1. In$_{6}$NP$_{2}$As$_{3}$ in P3m1: r2SCAN+SOC cell volume (Z = 1) 303.3 Å³
2. Co$_{3}$Cu$_{2}$ in C2/m: DFT-PBEsol cell volume (10 atoms) 107.7 Å³, volume per atom 10.77 Å³
3. HfTiSi$_{2}$ in Pmc2$_{1}$: SevenNet-0 (machine-learned potential) cell volume 129.6 Å³, number of formula units Z 2
4. Hf$_{3}$GeSe$_{7}$ in P$\bar{3}$: DFT-r2SCAN cell volume 568.9 Å³, number of atoms in the cell 22, volume per atom 25.86 Å³
5. Cs$_{2}$AuF in R$\bar{3}$m: DFT-r2SCAN cell volume (hexagonal axes) 426.9 Å³, number of atoms in the cell 12
6. Ta2Ge in I4/mcm: r2SCAN+rVV10 cell volume 201.0 Å³, number of formula units Z 4
7. CoNi$_{3}$Si$_{4}$ in Pm: MACE-MPA-0 (machine-learned potential) cell volume 95.56 Å³, number of atoms in the cell 8
8. YNiZn in P$\bar{6}$2m: DFT-r2SCAN cell volume 158.6 Å³, number of atoms in the cell 9
9. gadolinium aluminate in R$\bar{3}$c: DFT-PBEsol cell volume (hexagonal axes, 30 atoms) 307.0 Å³
10. cadmium orthosilicate in I$\bar{4}$2m: DFT-r2SCAN cell volume (14 atoms) 214.2 Å³, volume per atom 15.30 Å³
11. LiVNbO4 in P4322: DFT-PBEsol (remark: not the ground state) cell volume 305.9 Å³, number of formula units Z 4, volume per atom 10.92 Å³
12. Ca$_{2}$SnCl$_{6}$ in P$\bar{3}$1m: r2SCAN+rVV10 cell volume (Z = 1) 253.0 Å³, volume per atom 28.11 Å³
13. RbPuAu$_{2}$Sb$_{2}$ in P$\bar{3}$m1: r2SCAN+rVV10 cell volume (6 atoms) 175.3 Å³
14. tetragonal BaNi$_{2}$As$_{2}$ in I4/mmm: DFT (LDA) cell volume 187.6 Å³, number of atoms in the cell 10
15. Ga2ScInN4 in R3m: PET-MAD-S 1.6+D3(BJ) (machine-learned potential) cell volume (hexagonal axes, 24 atoms) 252.5 Å³
16. V7Ni in Im-3m: WC cell volume (16 atoms) 202.7 Å³
17. WIr in Cmmm: BEEF-vdW cell volume 123.4 Å³, number of formula units Z 4
18. GaBP$_{2}$ in P$\bar{4}$m2: rSCAN cell volume (Z = 1) 63.27 Å³
19. AgInSn in Ima2: DFT-HSE06 cell volume 277.1 Å³, number of atoms in the cell 12
20. Lu$_{3}$NiPd$_{2}$Ga$_{3}$ in P$\bar{6}$2m: DFT-r2SCAN cell volume (9 atoms) 161.8 Å³, volume per atom 17.98 Å³
21. NiRu$_{3}$Si$_{8}$ in Pm$\bar{3}$m: DFT-PBE cell volume 177.6 Å³, number of atoms in the cell 12
22. CaAg$_{4}$MgO$_{4}$ in P6$_{3}$/mmc: DFT-r2SCAN cell volume (Z = 2) 264.2 Å³, volume per atom 13.21 Å³
23. CoNi$_{2}$Si$_{6}$ in I4/mmm: DFT-PBE cell volume (18 atoms) 236.0 Å³, volume per atom 13.11 Å³
24. LiAgAl$_{2}$Te$_{4}$ in I$\bar{4}$: DFT-HSE06 cell volume 485.6 Å³, number of atoms in the cell 16